{"compound": "C40 vanadium disilicide", "space_group": "P6222, no. 180", "method": "PET-MAD-S 1.6 (machine-learned potential)", "cell volume (9 atoms) [Å³]": 111.3}
{"compound": "yttrium tantalate", "space_group": "P21, no. 4", "method": "SevenNet-0 (machine-learned potential)", "cell volume [Å³]": 147.0, "number of formula units Z": 2, "volume per atom [Å³]": 12.25}
{"compound": "RbSr2Nb3O10", "space_group": "P4/mmm", "method": "r²SCAN", "cell volume [Å³]": 235.8, "number of atoms in the cell": 16, "volume per atom [Å³]": 14.74}
{"compound": "8H-silicon carbide", "space_group": "P63mc, no. 186", "method": "PET-OMAD-S+D3(BJ) (machine-learned potential)", "cell volume [Å³]": 162.6, "number of atoms in the cell": 16}